First-principles data

DFT-r2SCAN run on manganese thiogallate in I-4, no. 82 finished: net moment per formula unit = 0.00 μB
DFT-r2SCAN run on FeVS2 in P-3m1, no. 164 finished: total spin moment per formula unit = 0.00 μB
DFT-r2SCAN run on NaBaW2O6 in P4/mmm, no. 123 (remark: the magnetic order is undecided) finished: magnetic moment = 0.00 μB/formula unit
DFT-r2SCAN run on K2PbF4 in P2_1/c, no. 14 finished: total magnetic moment = 0.00 μB/formula unit
r2SCAN+rVV10 run on cadmium iodate in I-4, no. 82 finished: total spin moment per formula unit = 0.00 μB
DFT-r2SCAN run on RhCu12Ga3 in P4/mmm finished: total magnetic moment per formula unit = 0.00 μB
r2SCAN+U run on Cs4KPu3O12 in I4/m, no. 87 finished: net magnetic moment = 5.0 μB/formula unit
DFT-HSE06 run on HgGaAlSiAs4 in P-42_1m, no. 113 finished: magnetic moment = 0.00 μB per formula unit
DFT-r2SCAN run on Ta5Nb2Ge4C4 in P2/m finished: magnetic moment = 0.00 μB per formula unit
r2SCAN+rVV10 run on SnSe3 in C2/m, no. 12 finished: magnetic moment = 0.00 μB/formula unit
DFT-PBEsol run on Sr2Fe2BiSbN in Cm finished: net magnetic moment = 0.00 μB per formula unit
DFT-r2SCAN run on NiCu4Zn in C2, no. 5 finished: net magnetic moment = 0.00 μB per formula unit
DFT-r2SCAN run on NdThPd6 in P4/mmm, no. 123 (remark: 4f moments left out) finished: magnetic moment per formula unit = 0.00 μB
PBE+U run on Ba4MnTaO8 in Cmmm, no. 65 finished: net magnetic moment = 0.00 μB per formula unit
r2SCAN+rVV10 run on Hg3AlO2F6 in R-3m, no. 166 finished: magnetic moment = 0.00 μB/formula unit
DFT-PBEsol run on MgCuP in P-62m finished: total spin moment per formula unit = 0.00 μB